Simulation summary

DFT-r2SCAN run on Ti₃WGe₄Sb₂Te₂ in P4mm, #99 finished: unit-cell volume (Z = 1) = 226.1 Å³, volume per atom = 18.84 Å³
DFT-r2SCAN run on Ge₂PbC₂ in C2/m, #12 finished: unit-cell volume = 318.4 Å³, number of formula units Z = 4
DFT-r2SCAN run on Ba₂SrP₂O₈ in R3̄m, #166 finished: unit-cell volume (hexagonal axes, 39 atoms) = 552.2 Å³
CHGNet 0.3.0 (machine-learned potential) run on samarium nickel germanide SmNi₂Ge₂ in I4/mmm, #139 finished: unit-cell volume = 166.2 Å³, number of formula units Z = 2
DFT-r2SCAN run on Ti18O17N13 in Amm2 finished: unit-cell volume = 1096 Å³, number of formula units Z = 2
r2SCAN+SOC run on Cs2HgBr3Cl in Cm finished: unit-cell volume = 544.5 Å³, number of formula units Z = 2
DFT (LDA) run on Tl₃ClBr₂ in P3̄m1, #164 finished: unit-cell volume (6 atoms) = 193.8 Å³
r2SCAN+rVV10 run on beryllium gallium bromide BeGa₂Br₄ in P2₁, #4 finished: unit-cell volume = 386.5 Å³, number of formula units Z = 2
DFT-r2SCAN run on magnesium antimonate in P3̄1m, #162 finished: unit-cell volume (9 atoms) = 105.0 Å³
DFT-PBE run on Al3N2As in P3m1 finished: unit-cell volume (Z = 1) = 83.52 Å³
DFT-PBEsol run on HgCd₃S₂Te₂ in P3m1, #156 finished: unit-cell volume = 234.7 Å³, number of formula units Z = 1, volume per atom = 29.34 Å³
DFT-r2SCAN run on Mo2MnC2 in Cmcm finished: unit-cell volume (Z = 4) = 213.6 Å³, volume per atom = 10.68 Å³
r2SCAN+rVV10 run on silver iron gallium telluride AgFe₂GaTe₄ in I4̄2m, #121 finished: unit-cell volume (Z = 2) = 460.3 Å³
r2SCAN+U run on Rb₂Mn(HPO₄)(H₂PO₄)F₂ in P2₁, #4 finished: unit-cell volume (Z = 2) = 454.7 Å³
PET-OMat-S (machine-learned potential) run on indium aluminum arsenide InAlAs₂ in P4/mmm, #123 finished: unit-cell volume = 85.33 Å³, number of formula units Z = 1
DFT-PBEsol run on Ir-Al compound Ir₇Al in Fm3̄m, #225 finished: unit-cell volume (Z = 4) = 447.7 Å³
r2SCAN+rVV10 run on sodium scandium indium bromide Na₂ScInBr₆ in C2/m, #12 finished: unit-cell volume = 652.6 Å³, number of atoms in the cell = 20
DFT-r2SCAN run on La6As2SbBi3 in C2/m finished: unit-cell volume = 820.1 Å³, number of formula units Z = 2
DFT-r2SCAN run on V-W compound V₂W in P3̄m1, #164 finished: unit-cell volume = 42.45 Å³, number of formula units Z = 1
r2SCAN+U run on K2BaUF8 in I-4m2 finished: unit-cell volume = 424.8 Å³, number of formula units Z = 2, volume per atom = 17.70 Å³
r2SCAN+rVV10 run on Na2CdS2 in Ibam finished: unit-cell volume = 461.4 Å³, number of atoms in the cell = 20
DFT-PBEsol run on Mo-Cu-Ru-Ni compound MoCu₃RuNi₃ in Cm, #8 finished: unit-cell volume = 379.1 Å³, number of formula units Z = 4
r2SCAN+rVV10 run on scandium technetium carbide ScTc₃C in Pm3̄m, #221 finished: unit-cell volume (5 atoms) = 69.75 Å³
rVV10 run on TiPBr in P6̄m2, #187 finished: unit-cell volume = 140.9 Å³, number of atoms in the cell = 6, volume per atom = 23.49 Å³